Simulation summary

actinium (Ac) [Fm-3m]
functional: r2SCAN
elastic constant C11: 29.7 GPa
elastic constant C12: 18.4 GPa
elastic constant C44: 16.6 GPa

Ca7Mg3 [C2/m]
functional: r2SCAN
elastic constant C46: 0.2 GPa

Tl3BSe3 [P2_1/m]
functional: r²SCAN+rVV10
elastic constant C46: 4.3 GPa

Ca2NiSn2 [Pmmn]
functional: r2SCAN
elastic constant C44: 28.6 GPa
elastic constant C55: 29.4 GPa
elastic constant C66: 29.1 GPa